Ca8H2As4O [I4/mmm] by r2SCAN meta-GGA -> ΔE_hull 16 meV atom⁻¹, atomization energy per atom 3.88 eV atom⁻¹, D_calc 3.32 g/cm³
copper hafnium sulfide Cu4Hf7S16 [R3m] by r2SCAN meta-GGA -> ΔE_hull 0.0 meV atom⁻¹, atomization energy per atom 5.44 eV atom⁻¹, D_calc 6.00 g/cm³, DFT+SOC formation energy -1.461 eV atom⁻¹
C9H9Br2CuN2 [C2/m] by r²SCAN+rVV10 -> ΔE_hull 247 meV atom⁻¹, atomization energy per atom 4.74 eV atom⁻¹, D_calc 2.39 g/cm³
C12H12Br3N2Sb [P-1] by r²SCAN+rVV10 -> ΔE_hull 186 meV atom⁻¹, atomization energy per atom 4.71 eV atom⁻¹, D_calc 2.40 g/cm³, DFT+SOC formation energy -0.125 eV atom⁻¹
cesium potassium neptunium chloride CsK2NpCl6 [P2_1/c] by r²SCAN+U -> ΔE_hull 45 meV atom⁻¹, D_calc 3.07 g/cm³
rubidium bismuth plutonium oxide Rb3BiPu2O9 [C2] by r²SCAN+U -> ΔE_hull 24 meV atom⁻¹, D_calc 7.15 g/cm³
C10H14N8O2 [P-1] by r²SCAN+rVV10 -> ΔE_hull 188 meV atom⁻¹, atomization energy per atom 4.70 eV atom⁻¹, D_calc 1.62 g/cm³
SrTe2 [I4/mcm] by r²SCAN+rVV10 -> ΔE_hull 13 meV atom⁻¹, atomization energy per atom 3.66 eV atom⁻¹, D_calc 5.51 g/cm³, DFT+SOC formation energy -1.340 eV atom⁻¹